Computed values

r²SCAN gives CuZnAs [F-43m] a formation energy of -0.07 eV per atom.
r2SCAN+rVV10 gives BaAg2Te2 [P-3m1] a formation energy of -0.88 eV per atom.
r²SCAN predicts that BeB144O23 [Cm] has a formation energy of -0.70 eV per atom.
LDA gives MgLuNO [P4/mmm] (remark: doubtful: it includes the strain energy of another functional's geometry) a formation energy of -2.45 eV per atom.
HSE06 gives CdCl3 [C2] (remark: doubtful: it includes the strain energy of another functional's geometry) a formation energy of -0.81 eV per atom.
r2SCAN+U+rVV10 predicts that Tl2MnSnCl6 [R-3] has a formation energy of -1.28 eV per atom.
r2SCAN+rVV10 predicts that La3PoI7 [P3m1] has a formation energy of -1.65 eV per atom.
r²SCAN gives TaRuRhZn [F-43m] a formation energy of -0.58 eV per atom.